When As3Co2Mn3Ru [Amm2, #38] is calculated with PBEsol+DMFT at 600 K with a fixed double counting, the spectral weight on magnetic ions normalised to the total at the poorer edge of the DMFT energy gap, assigned 0 if there is no gap or a broad band sets it is 0.00 % and the DMFT lasting moment m averaged over the Mn sites is 3.37 μ_B.
When Ni3Pd13Te2 [C2/m] (double counting: fixed, bands: r2scan, kelvin: 600) is calculated with r2SCAN+DMFT at 600 K with a fixed double counting, the spectral weight on magnetic ions normalised to the total at the poorer edge of the DMFT energy gap, assigned 0 if there is no gap or a broad band sets it is 0.00 %.
When WReCo2B2 [Pmn21] (double counting: fixed, bands: r2scan, kelvin: 600) is calculated with r2SCAN+DMFT at 600 K with a fixed double counting, the spectral weight on magnetic ions normalised to the total at the poorer edge of the DMFT energy gap, assigned 0 if there is no gap or a broad band sets it is 0.00 %.
When Fe5Co4Sn [R-3m] (double counting: fixed, bands: pbesol, kelvin: 600) is calculated with PBEsol+DMFT at 600 K with a fixed double counting, the spectral weight on magnetic ions normalised to the total at the poorer edge of the DMFT energy gap, assigned 0 if there is no gap or a broad band sets it is 0.00 % and the DMFT lasting moment m averaged over the Fe sites is 2.33 μ_B.
When Bi3Ir3O11 [Pn-3, #201] (double counting: following, bands: r2scan, kelvin: 600) is calculated with r2SCAN+DMFT at 600 K with no U on the anions, the spectral weight on magnetic ions normalised to the total at the poorer edge of the DMFT energy gap, assigned 0 if there is no gap or a broad band sets it is 0.00 %.
We ran r2SCAN+DMFT at 600 K with a fixed double counting on Co6SiTa6 [R-3m, #166] and found that its spectral weight on magnetic ions normalised to the total at the poorer edge of the DMFT energy gap, assigned 0 if there is no gap or a broad band sets it is 0.00 %.
When GeSiTi [Cmcm, #63] is calculated with PBEsol+DMFT at 600 K with a fixed double counting, the spectral weight on magnetic ions normalised to the total at the poorer edge of the DMFT energy gap, assigned 0 if there is no gap or a broad band sets it is 0.00 %.
We ran PBEsol+DMFT at 600 K on cobalt metaborate [C2/c, #15] (double counting: following, bands: pbesol, kelvin: 600) and found that its spectral weight on magnetic ions normalised to the total at the poorer edge of the DMFT energy gap, assigned 0 if there is no gap or a broad band sets it is 87 %.
When GeV5 [Cmmm, #65] is calculated with PBEsol+DMFT at 600 K with a fixed double counting, the spectral weight on magnetic ions normalised to the total at the poorer edge of the DMFT energy gap, assigned 0 if there is no gap or a broad band sets it is 0.00 %.
When B2BeFe5 [I4/mcm, #140] (double counting: fixed, bands: r2scan, kelvin: 600) is calculated with r2SCAN+DMFT at 600 K with a fixed double counting, the spectral weight on magnetic ions normalised to the total at the poorer edge of the DMFT energy gap, assigned 0 if there is no gap or a broad band sets it is 0.00 %.
When Co3Fe13 [P4/mmm, #123] is calculated with r2SCAN+DMFT at 600 K with a fixed double counting, the spectral weight on magnetic ions normalised to the total at the poorer edge of the DMFT energy gap, assigned 0 if there is no gap or a broad band sets it is 0.00 % and the DMFT lasting moment m averaged over the Fe sites is 1.85 μ_B.
We ran r2SCAN+DMFT at 600 K with a fixed double counting on Al2FeY [Cmcm, #63] (double counting: fixed, bands: r2scan, kelvin: 600) and found that its spectral weight on magnetic ions normalised to the total at the poorer edge of the DMFT energy gap, assigned 0 if there is no gap or a broad band sets it is 0.00 %.
We ran r2SCAN+DMFT at 600 K with a fixed double counting on Fe3Ni3P2 [C2, #5] and found that its spectral weight on magnetic ions normalised to the total at the poorer edge of the DMFT energy gap, assigned 0 if there is no gap or a broad band sets it is 0.00 % and its DMFT lasting moment m averaged over the Fe sites is 1.42 μ_B.
When MnSi2B2O8 [P-3] (double counting: following, bands: pbesol, kelvin: 600) is calculated with PBEsol+DMFT at 600 K, the spectral weight on magnetic ions normalised to the total at the poorer edge of the DMFT energy gap, assigned 0 if there is no gap or a broad band sets it is 68 %.
We ran r2SCAN+DMFT at 600 K with a fixed double counting on HMnTi [P4/nmm, #129] (double counting: fixed, bands: r2scan, kelvin: 600) and found that its spectral weight on magnetic ions normalised to the total at the poorer edge of the DMFT energy gap, assigned 0 if there is no gap or a broad band sets it is 0.00 %.
When C2CoFeLu2 [P4_2/mcm, #132] (double counting: fixed, bands: r2scan, kelvin: 600) is calculated with r2SCAN+DMFT at 600 K with a fixed double counting, the spectral weight on magnetic ions normalised to the total at the poorer edge of the DMFT energy gap, assigned 0 if there is no gap or a broad band sets it is 0.00 %.
When Co4Ga5Mn [P4/mmm, #123] is calculated with r2SCAN+DMFT at 600 K with a fixed double counting, the spectral weight on magnetic ions normalised to the total at the poorer edge of the DMFT energy gap, assigned 0 if there is no gap or a broad band sets it is 0.00 %.
When B3Mn7 [P6_3mc, #186] (double counting: fixed, bands: r2scan, kelvin: 600) is calculated with r2SCAN+DMFT at 600 K with a fixed double counting, the spectral weight on magnetic ions normalised to the total at the poorer edge of the DMFT energy gap, assigned 0 if there is no gap or a broad band sets it is 0.00 %.
When Ni2Pd3 [I4/mmm] (double counting: fixed, bands: pbesol, kelvin: 600) is calculated with PBEsol+DMFT at 600 K with a fixed double counting, the spectral weight on magnetic ions normalised to the total at the poorer edge of the DMFT energy gap, assigned 0 if there is no gap or a broad band sets it is 0.00 %.
When BaK5Nb6O18 [P4/mmm, #123] is calculated with r2SCAN+DMFT at 600 K, the spectral weight on magnetic ions normalised to the total at the poorer edge of the DMFT energy gap, assigned 0 if there is no gap or a broad band sets it is 0.00 %.
When Al3Co4Fe [P4/mmm, #123] (u: 3.2, j: 0.4, double counting: fixed, bands: r2scan, kelvin: 600) is calculated with r2SCAN+DMFT at 600 K with U = 3.2 eV, J = 0.4 eV and a fixed double counting, the spectral weight on magnetic ions normalised to the total at the poorer edge of the DMFT energy gap, assigned 0 if there is no gap or a broad band sets it is 0.00 %.
We ran PBEsol+DMFT at 600 K with a fixed double counting on CO2Ti6 [P-31m, #162] and found that its spectral weight on magnetic ions normalised to the total at the poorer edge of the DMFT energy gap, assigned 0 if there is no gap or a broad band sets it is 0.00 %.
We ran r2SCAN+DMFT at 600 K with a fixed double counting on L10 iron platinum [P4/mmm, #123] (double counting: fixed, bands: r2scan, kelvin: 600) and found that its spectral weight on magnetic ions normalised to the total at the poorer edge of the DMFT energy gap, assigned 0 if there is no gap or a broad band sets it is 0.00 % and its DMFT lasting moment m averaged over the Fe sites is 2.51 μ_B.
We ran r2SCAN+DMFT at 600 K with a fixed double counting on Al2Ga2Mn3 [Cmmm, #65] (double counting: fixed, bands: r2scan, kelvin: 600) and found that its spectral weight on magnetic ions normalised to the total at the poorer edge of the DMFT energy gap, assigned 0 if there is no gap or a broad band sets it is 0.00 %.
When KTi(CN2)2 [R-3m] (double counting: fixed, bands: r2scan, kelvin: 600) is calculated with r2SCAN+DMFT at 600 K with no U on the anions and a fixed double counting, the spectral weight on magnetic ions normalised to the total at the poorer edge of the DMFT energy gap, assigned 0 if there is no gap or a broad band sets it is 86 %.
We ran r2SCAN+DMFT at 600 K with a fixed double counting on CoNiS4 [P2_1/c, #14] (double counting: fixed, bands: r2scan, kelvin: 600) and found that its spectral weight on magnetic ions normalised to the total at the poorer edge of the DMFT energy gap, assigned 0 if there is no gap or a broad band sets it is 0.00 %.
When FeGa6Ge2 [P-62m] is calculated with r2SCAN+DMFT at 600 K with a fixed double counting, the spectral weight on magnetic ions normalised to the total at the poorer edge of the DMFT energy gap, assigned 0 if there is no gap or a broad band sets it is 0.00 % and the DMFT lasting moment m averaged over the Fe sites is 0.47 μ_B.
We ran r2SCAN+DMFT at 600 K with a fixed double counting on CaFe6Ga6 [Immm, #71] and found that its spectral weight on magnetic ions normalised to the total at the poorer edge of the DMFT energy gap, assigned 0 if there is no gap or a broad band sets it is 0.00 %.